1. GaMg2SbN4 (Pc): DFT-r2SCAN maximum electromechanical coupling coefficient k_t² 6.7 %, maximum longitudinal piezoelectric coefficient d33 7.2 pC/N, largest e33 over all crystal orientations 1.24 C m⁻², maximum effective transverse piezoelectric coefficient e31,f 1.02 C m⁻², highest longitudinal piezoelectric g constant 72.6 mV m/N, largest ratio of the squared effective piezoelectric coefficient e31,f to the absolute permittivity 11.2 GPa